Calculated properties

At the DFT-PBE level, BF$_{7}$LiSb in Pmn2$_{1}$ shows a volume of 16 Å³/atom.
According to PBEsol+DMFT at 600 K with a fixed double counting, paramagnetic, Fe7GaN2 in Fm-3m has a paramagnet's gap by DMFT of 0.0 eV, a largest instantaneous local moment along one axis by DMFT of 2.90 μB and a paramagnet's largest lasting local moment along one axis by DMFT of 2.7 μB.